crystal & method & remark & ρ (Kubo-Greenwood, 300 K) [uOhm cm] \\
\hline
amorphous Ni56B23Mo21 & r²SCAN & a learned potential made the glass & 144 \\
non-crystalline Zr-Y-Cu-Ti (27 at.% Y, 22 at.% Cu and 22 at.% Ti, balance Zr) & r²SCAN & a learned potential made the glass & 203 \\
W-N-Al glass (21 at.% N and 5 at.% Al, balance W) & r²SCAN & a learned potential made the glass & 187 \\